{"compound": "cubic CaO3Si perovskite", "method": "PBEsol", "unit-cell volume [Å³]": 45.52, "number of formula units Z": 1}
{"compound": "AuBaGe2In", "space_group": "I-4m2", "method": "PET-OMat-S (machine-learned potential)", "unit-cell volume [Å³]": 252.3, "number of formula units Z": 2}
{"compound": "Rh2IrSn4", "space_group": "C2/m", "method": "r²SCAN", "unit-cell volume [Å³]": 294.7, "number of atoms in the cell": 14}
{"compound": "KHF2", "space_group": "R-3m", "method": "LC-ωPBE", "unit-cell volume (hexagonal axes, Z = 3) [Å³]": 212.2, "volume per atom [Å³]": 17.68}